Compound & Space group & Theory & Result \\
\hline
orthorhombic RbCd$_2$Cl$_5$ & Cmcm & r2SCAN+rVV10 & main component V$_{zz}$ of the EFG tensor at Rb -2.62 ×10²¹ V/m²; η of the EFG at Rb 0.27; magnitude of the Rb quadrupole coupling constant 8.45 MHz; frequency of the uppermost Rb NQR line 4.28 MHz; main component V$_{zz}$ of the EFG tensor at Cd 7.58 ×10²¹ V/m²; η of the EFG at Cd 0.36 \\
trigonal Cu$_2$In$_2$Sn & P$\bar{3}$m1 & PBEsol & incompressibility 71 GPa \\